{"formula": "Mo2Ru3Al2Rh", "sg": "Amm2", "xc": "r2SCAN+SOC", "near-Fermi-level density of states (DOS, window half-width ≈ 0.2 eV) [states/eV per atom]": 0.500}
{"formula": "PbSe", "sg": "Amm2", "case": "in the unit cell of PbS", "xc": "r²SCAN", "near-Fermi-level density of states (DOS, window half-width ≈ 0.2 eV) [states/eV per atom]": 0.026}
{"formula": "CoMn3B2", "sg": "Fmm2", "case": "in the unit cell of PdMn3B2", "xc": "r2SCAN+rVV10", "near-Fermi-level density of states (DOS, window half-width ≈ 0.2 eV) [states/eV per atom]": 0.474, "spin polarization ratio near the Fermi energy [%]": -31.12, "maximum site-projected spin moment [μB]": 3.258}
{"formula": "TiS", "sg": "P-6m2", "xc": "HISS+SOC", "near-Fermi-level density of states (DOS, window half-width ≈ 0.2 eV) [states/eV per atom]": 0.089}